[HSE06 with spin–orbit coupling] kravtsovite (Ag₂PdS), electron transport: S at carrier concentration 1e+18 cm⁻³ and T = 300 K = 2 μV K⁻¹, S at carrier concentration 1e+19 cm⁻³ and T = 300 K = 2 μV K⁻¹, S at carrier concentration 1e+20 cm⁻³ and T = 300 K = 2 μV K⁻¹, S at carrier concentration 1e+21 cm⁻³ and T = 300 K = -11 μV K⁻¹
[r²SCAN and r²SCAN+rVV10] Ag₂GeTe₄Zn (#82): high-frequency dielectric constant = 11.8, ionic permittivity = 1.90, refraction index = 3.43, double refraction = 0.085, reflectance R (hν < Eg) = 0.301, high-frequency polarizability α∞ = 44.7 Å³ per formula unit
[HSEsol] Cd₂PbSe₄Zn (010) (#8), thickness t = 10.6 Å: calculated E_gap = 1.75 eV
[r²SCAN+U] La2MoO5 (P4/m): formation energy relative to the convex hull = 49 meV/atom, mass per unit volume = 6.14 g/cm3
[r²SCAN] C₄Ca₃Ir (#12): N(EF) including spin-orbit coupling = 0.24 per eV per atom, cohesive energy with SOC = 5.67 eV/atom
[r²SCAN] BaSbF6 (C2/m): calculated E_gap = 0.77 eV
[r²SCAN+rVV10] BiInS₃ (#62): formation energy relative to the convex hull = 0.0 meV/atom, cohesive energy = 3.51 eV/atom, mass per unit volume = 5.84 g/cm3, ΔEf with SOC = -0.562 eV/atom
[r²SCAN] BaCuO₃Y (#63): me*[100] = 0.67 m0, effective electron mass in the c direction = 3.1 m0, electron effective mass along the b axis = 11 m0
[r²SCAN] Cl₈H₂NaTc (#12): average technetium spin moment with its induced spin polarisation included = 2 Bohr magnetons
[r²SCAN and HSE06] O₁₅Ru₄Sr₅ (#165): static dielectric constant κ = 24.1
[rVV10] CoIr₄Pd₃Sr₈ (#160): average DOS within approximately ±0.4 eV of the Fermi level = 0.761 states/eV per atom, spin polarization ratio near the Fermi energy = -15.33 %, maximum spin magnetic moment on a single atom = 1.362 Bohr magnetons
[r²SCAN with spin–orbit coupling] ordered GeTe₀.₇₅S₀.₂₅ (#13) (remark: The undoped crystal's own electrons and holes change the coefficient by 10 μV/K or more up to 10¹⁸ per cm³ at 600 K and up to 10¹⁹ at 900 K, and the second set's often at heavier doping and lower temperature too. Those values hang on the gap, and on giving electrons and holes the same relaxation time. r2SCAN usually makes a gap too narrow. HSE06 gives these bands a gap of 0.65 eV): relaxation-time-normalized electrical conductivity of the undoped crystal along its most conductive axis at room temperature = 0.0023 ×10¹⁸ per Ω m s, relaxation-time-normalized electrical conductivity of the undoped crystal along its most conductive axis at 600 K = 0.38 ×10¹⁸ per Ω m s, relaxation-time-normalized electrical conductivity of the undoped crystal along its most conductive axis at 900 K = 3.1 ×10¹⁸ per Ω m s, undoped electrical conductivity over relaxation time along the second principal axis at room temperature = 0.0018 ×10¹⁸ per Ω m s, undoped electrical conductivity over relaxation time along the second principal axis at 600 K = 0.24 ×10¹⁸ per Ω m s, undoped electrical conductivity over relaxation time along the second principal axis at 900 K = 1.8 ×10¹⁸ per Ω m s
[r²SCAN] F₆NaRb₂Ru (#225): electric field gradient Vzz at F = 11.7 ×10²¹ V/m², electric field gradient asymmetry η at the fluorine nucleus = 0.00
[r²SCAN+rVV10] Sc2OBr3 (C2/m): m*_DOS (electrons) = 2.9 m0, effective density of states in the conduction band at room temperature = 1.2e+20 per cm³, energy separation between the two lowest conduction bands = 0.34 eV, hole effective mass mh* = 11 m0, density of states effective mass of holes = 12 m0, NV (300 K) = 1.1e+21 per cm³
[r²SCAN] Sc₂Se₃ (#71), 600 K: κL,a = 4.4 W m-1 K-1, κL along b = 3.8 W m-1 K-1, lattice part of the thermal conductivity along c = 2.3 W m-1 K-1
[r²SCAN] CCd₂HfN₄ (#164): mass per unit volume = 7.02 g/cm3, formation energy with respect to competing phases = 190 meV/atom, cohesive energy = 4.80 eV/atom